First-principles data

DFT (r2SCAN) gives Sr2CuAg4Al5 (space group Amm2) a Cu 3d orbital occupancy per atom of 9.8, a centroid of the occupied Cu 3d PDOS (EF = 0) of -3.27 eV, an Ag 4d orbital occupancy per atom of 9.8, a centroid of the occupied Ag 4d PDOS (EF = 0) of -5.51 eV, an Al 3p orbital occupancy per atom of 2.7 and a centroid of the occupied Al 3p PDOS (EF = 0) of -3.12 eV.

DFT (r2SCAN) predicts that La2SnS5 (space group Pbam) (remark: without LO-TO splitting) has an ω_max(Γ) of 325 cm⁻¹.

DFT (r2SCAN) predicts that YNb2Si2 (space group I4/mmm) has a L* of 78, an a* (CIELAB colour) of 0.00, a colour coordinate b* of 2 and a colour coordinate C* (CIELAB) of 2.

r2SCAN+U+rVV10 shifted to the HSE06 gap gives KCdVBr6 (space group C2/c) a refractive index n (λ → ∞) of 1.87, a high-frequency dielectric constant of 3.50, a RI at 589 nm of 1.94, a long-wavelength refractive-index anisotropy of 0.038, a double refraction for 589 nm light of 0.054 and a direct absorption edge (α = 1 μm⁻¹) of 2.75 eV.

DFT (PBEsol) predicts that CdRu2Al3 (space group P4/mmm) has a K0 of 134 GPa.

DFT (r2SCAN) gives lisitsynite (KSi2BO6) a B/G of 1.17, a longitudinal acoustic velocity of 6.92 km/s, a shear wave velocity of 4.37 km/s, a Debye velocity of 4.81 km/s, a Debye temp. of 621 K and a theoretical minimum κL of 1.6 W m-1 K-1.

hybrid DFT (HSE06) predicts that Pb2Si2CGe3 (space group Cm) has a cell volume per atom of 22.7 A^3/atom.

r2SCAN+rVV10 gives VTc2O9 (space group Cmc2_1) a largest spin magnetic moment in an atom-centered sphere of 0.52 Bohr magnetons and a stabilization energy of the best altermagnetic state over the best competing magnetic state of -27 meV per magnetic atom.